First-principles data

crystal, space group, theory, result
δ′-Ti₂N, "I4₁/amd, No. 141", GGA-PBEsol, volume of the unit cell 147.9 Å³; number of atoms in the cell 12; volume per atom 12.33 Å³
Ca₂Co₃As₄, "P4mm, No. 99", MACE-MPA-0 (machine-learned potential), unit-cell volume 158.0 Å³; number of atoms in the cell 9
Pb₂MnNpS₅, "Cmc2₁, No. 36", r2SCAN meta-GGA, unit cell volume 892.4 Å³; number of formula units Z 4
GaN, -, GGA-PBEsol, unit cell volume (4 atoms) 45.44 Å³
In₅P₂AsNSb, "Cm, No. 8", r2SCAN meta-GGA, unit cell volume 507.4 Å³; number of formula units Z 2
AlBi2FeO6, R3, PET-OMat-S (machine-learned potential), "cell volume (hexagonal axes, 30 atoms) 364.2 Å³; volume per atom 12.14 Å³"
ordered Zr₀.₅Ti₀.₅H, "Pmmm, No. 47", r2SCAN meta-GGA, cell volume V (4 atoms) 46.08 Å³; volume per atom 11.52 Å³
ordered Hf₀.₅Ti₀.₅ZrO, "P1, No. 1", r2SCAN meta-GGA, cell volume V 179.1 Å³; number of atoms in the cell 12
β-MgMoO4, C2/m, r²SCAN+rVV10, volume of the conventional unit cell 635.0 Å³; number of atoms in the cell 48
LiZn₂O₃, "C2/c, No. 15", PET-OMAD-S (machine-learned potential), volume of the unit cell (48 atoms) 437.2 Å³; volume per atom 9.109 Å³
HgZn₄S₃Se₂, "R3m, No. 160", DFT-LDA, volume of the conventional unit cell (hexagonal axes) 629.8 Å³; number of formula units Z 3; volume per atom 20.99 Å³
NbW₂Mo₂, "Fmm2, No. 42", PET-OMat-S (machine-learned potential), volume of the unit cell 327.7 Å³; number of atoms in the cell 20